DFT results

| Formula | Symmetry | System | Theory | Remark | Highest zone-center phonon frequency [cm⁻¹] |
|---|---|---|---|---|---|
| Al4NP3 | No. 160 | - | MACE-MPA-0+D3(BJ) (machine-learned potential) | without LO-TO splitting | 677 |
| Pt4S3Se5 | No. 156 | (0001) biaxial strain, ε = +3% | r2SCAN+D3(BJ) | without LO-TO splitting | 306 |
| BaSiP2O8 | No. 12 | - | r2SCAN meta-GGA | without LO-TO splitting | 1215 |
| Rb3KO2 | No. 115 | - | DFT (PBEsol) | without LO-TO splitting | 285 |
| WPt3 | No. 221 | - | HSE03 | without LO-TO splitting | 163 |
| Mn2CoZn | No. 99 | - | DFT (PBEsol) | doubtful; without LO-TO splitting | 274 |
| LuCuIn3 | No. 107 | - | PET-MAD-S 1.6 (machine-learned potential) | without LO-TO splitting | 259 |
| MgNiTi2O6 | No. 146 | - | r2SCAN+U | without LO-TO splitting | 710 |
| PbMn2O6 | No. 162 | - | SevenNet-l3i5 (machine-learned potential) | not the ground state; without LO-TO splitting | 578 |
| Ag8SF6 | No. 148 | - | r2SCAN meta-GGA | without LO-TO splitting | 353 |
| KAg2SbSe4 | No. 121 | ε_biax = +1% in the (100) plane, all other strains zero | DFT (PBEsol) | without LO-TO splitting | 236 |
| Cd2Zn3Te5 | No. 119 | +2.4% [100]/[001] shear strain | bond-order (force field) | without LO-TO splitting | 237 |
| Fe3Co3Ni | No. 107 | - | SevenNet-l3i5 (machine-learned potential) | doubtful: it relaxed to a cell whose proportions differ from the given one's by over 8%; without LO-TO splitting | 394 |
| Ti2CoCu | No. 139 | - | PET-OMat-S (machine-learned potential) | without LO-TO splitting | 253 |
| MgIn3 | No. 139 | - | HISS | without LO-TO splitting | 166 |
| HgInCl | No. 216 | - | SevenNet-l3i5 (machine-learned potential) | without LO-TO splitting | 42 |